Computed values

La$_3$N$_2$Se (No. 164) | r²SCAN | volume: 21.5 Å³ per atom
Cu$_{0.64}$Y$_{0.23}$Ti$_{0.13}$ metallic glass | r²SCAN (remark: a learned potential made the glass) | harmonic heat capacity (100 K): 0.259 J/(g K) | harmonic heat capacity (150 K): 0.311 J/(g K) | harmonic heat capacity (200 K): 0.335 J/(g K) | harmonic heat capacity (250 K): 0.347 J/(g K) | harmonic heat capacity (300 K): 0.354 J/(g K) | harmonic heat capacity (400 K): 0.361 J/(g K)
SrAg2GeSe2S2 (C2) | r²SCAN | elastic constant (C11): 61.7 GPa | elastic constant (C12): 40.0 GPa | elastic constant (C13): 22.6 GPa | elastic constant (C22): 99.3 GPa | elastic constant (C23): 34.4 GPa | elastic constant (C33): 51.4 GPa
ordered Nb$_3$Sn$_{0.75}$Ge$_{0.25}$ (No. 47) | r²SCAN | volume: 18.2 Å³ per atom
NbNi12Sn3 (P4/mmm) | r²SCAN | permittivity at 633 nm (ε1): -9.7 | permittivity at 633 nm (ε2): 23
Bi2Cu3O8 (P21/c) | r2SCAN+U | net moment: 0.00 μB per atom
ScRu$_2$RhGa$_4$ (No. 166) | r²SCAN | interband ε2 (0.5 eV): 19 | interband ε2 (0.75 eV): 21 | interband ε2 (1 eV): 24 | interband ε2 (1.25 eV): 22 | interband ε2 (1.5 eV): 22 | interband ε2 (2 eV): 19
Cr$_3$Ta$_8$O$_{24}$ (No. 25) | r2SCAN+U | net moment: 0.08 μB per atom
wollastonite-1A (CaSiO$_3$), hydrogen interstitial | HSE06 | transition level above valence band (+1/-1): 4.56 eV | transition level below conduction band (+1/-1): 2.10 eV
AgAu$_4$Sb (No. 65) | r²SCAN | states at the Fermi level: 0.32 per eV per atom
LiBrF4 (C2/c) | r²SCAN | energy of formation: -1.69 eV per atom
YNiCoO$_4$ (No. 119) | r2SCAN+U | volume: 11.8 Å³ per atom